Calculated properties

Ga2O3 (P63/mmc) | r2SCAN meta-GGA | lowest Γ-point phonon frequency excluding acoustic modes (imaginary reported as negative): 94.77 1/cm | mean κ_lat (T = 300 K): 6.402 W/m-K | lattice contribution to the thermal conductivity normal to the c axis at 300 K: 6.270 W/m-K | c-axis component of the lattice thermal conductivity tensor at 300 K: 6.667 W/m-K | κ_l,avg (300 K, no isotope scattering): 6.430 W/m-K [observed: Ga2O3 (β, C2/m): thermal conductivity 0.2 W/(cm K), thermal conductivity 21 W/(m K)]
MoNaO₆V (Cm, monoclinic) | r2SCAN meta-GGA | magnitude of the V quadrupole coupling constant: 4.99 MHz | frequency of the uppermost V NQR line: 1.02 MHz | principal EFG component V_zz at the Mo site: -7.36 ×10²¹ V/m² | quadrupole asymmetry parameter for molybdenum: 0.81 | magnitude of the Mo quadrupole coupling constant: 3.92 MHz | frequency of the uppermost Mo NQR line: 1.07 MHz